Computed values

Crystal, Symmetry, System, Method, Remark, Result
monoclinic Au2 Ga3 La2, C2/m, -, r2SCAN meta-GGA, -, unscreened plasma energy of free electrons 3.89 eV; least unscreened plasma energy over polarisations 3.74 eV; lowest plasmon 12.62 eV; plasmonic quality −ε1/ε2 at 633 nm 0.18; sunlight absorbed by an opaque piece 39 %; daylight through a 10 nm film 23 %
rhombohedral La1 O1 P1 Zn1, R-3m, -, DFT-LDA, -, mean electron effective mass 0.23 electron masses
rhombohedral N9 Sb1, R-3, at 4 GPa, ωB97X, -, theoretical band gap 7.55 eV
indium(101)/Sr-terminated strontium hafnate (010) stack, -, -, r2SCAN+rVV10, this method failed a lab check: a work of adhesion's change between two substrates, work of separation 0.700 J/m²; work of adhesion (at most twice the metal's surface energy) 0.702 J/m²; contact angle 69.0 degrees
platinum(111)/strontium fluoride (110) stack, -, -, r2SCAN+rVV10, this method failed a lab check: a work of adhesion's change between two substrates, work of separation 0.54 J/m²; work of adhesion (at most twice the metal's surface energy) 0.54 J/m²; contact angle 138 degrees
monoclinic As2 Be4 Na1 P1, C2/m, -, TM, -, volume 14.9 Å³ per atom
orthorhombic Ba2 Bi1 Sb1 Zn1, Cmc2_1, -, r2SCAN+rVV10, -, hole mass (along a) 0.14 m_e; hole mass (along b) 0.51 m_e; hole mass (along c) 0.84 m_e
monoclinic Au4 Hf1 Pd1, C2/m, -, r2SCAN meta-GGA, -, field gradient Vzz (Hf) 11.4 ×10²¹ V/m²; quadrupole coupling size (Hf) 933 MHz; highest NQR line (Hf) 200 MHz; field gradient Vzz (Pd) 15.2 ×10²¹ V/m²; field gradient's asymmetry (Pd) 0.10
monoclinic Bi1 Br6 K1 Rb2, P2_1/c, -, r2SCAN+rVV10, -, energy above hull 13 meV/atom; cohesive energy 2.96 eV/atom; density 4.01 g/cm³; formation energy with spin-orbit coupling -1.515 eV/atom
hexagonal As2 Fe1 Sc6, P-62m, -, DFT (PBEsol), -, formation energy -0.75 eV per atom
LiAlB14, Imma, holes, HSE06 + SOC, -, "highest power factor over relaxation time (with a coefficient of at least 100 microvolt per K, 300 K) 14 ×10¹⁰ W/(m K² s)"
MgRh4Ga3, R-3m, -, r2SCAN meta-GGA, -, resistivity times mean free path along worst axis 21.3 ×10⁻¹⁶ Ω m²
monoclinic As3 Br1 Hg2, C2/c, -, HSE06 + SOC, -, undoped Seebeck coefficient (900 K) -332 μV/K
monoclinic In1 K2 P2 S7, C2/m, -, r2SCAN+rVV10, -, "electrons per atom (filled shells, K 3p) 6.0; band centre from the valence band top (filled shells, K 3p) -12.88 eV; electrons per atom (filled shells, In 5s) 0.9; band centre from the valence band top (filled shells, In 5s) -6.15 eV; electrons per atom (filled shells, In 5p) 1.6; electrons per atom (filled shells, P 3p) 2.9"
BaCaMgSbP, Cmc21, -, r2SCAN meta-GGA, -, powder d 14.3 pm/V; largest d with pump and harmonic polarised alike 34.5 pm/V; Miller ratio 0.038 pm/V
ScZr3Co8, R3m, -, r2SCAN meta-GGA, -, theoretical band gap 0.00 eV
hexagonal Au1 O2 Sc1, P6_3/mmc, -, r2SCAN meta-GGA, -, gap slope with pressure -8.2 meV/GPa; theoretical gap slope with log volume 1.17 eV; theoretical least direct gap slope with log volume 2.65 eV; hydrostatic bulk modulus 142 GPa
"C2/m NbTe2(10-1) on C2221 Y3TaO7(010), fit 2", -, -, r2SCAN+rVV10, this method failed a lab check: work of separation, work of separation 0.539 J/m²
rhombohedral Al2 Co1 Fe4, R-3m, "(0001)-oriented surface, 11.5 Å film", vdW-DF2, -, work function 4.71 eV
scandium trialuminide (111)/tantalum carbide (001) stack, -, -, r2SCAN+rVV10, -, work of separation 1.92 J/m²; work of adhesion (at most twice the metal's surface energy) 1.92 J/m²; contact angle 73.7 degrees; spacing 2.31 Å
monoclinic Al1 Cs3 Te3, P2_1/c, at 300 K, r2SCAN+rVV10, -, median free path (heat carriers) 6.9 nm; median speed (heat carriers) 1.0 km/s; median lifetime (heat carriers) 5.3 ps
W2(PO4)3, R-3, -, r2SCAN+U, -, mean Bader basin volume (W) 10.4 Å³; mean Bader basin volume (P) 2.7 Å³; mean Bader basin volume (O) 16.1 Å³
monoclinic As1 Bi2 S2, C2/m, at 300 K, r2SCAN+rVV10, -, median speed (heat carriers along the worst direction) 1.0 km/s; median lifetime (heat carriers along the worst direction) 26 ps
monoclinic Bi2 Ga2 In3, C2/m, -, DFT (PBEsol), -, lattice constant a 17.38 Å; lattice constant b 4.506 Å; lattice constant c 4.766 Å; density 8.079 g/cm³; mean distance to the nearest neighbour 2.772 Å; β of the conventional cell 96.75 °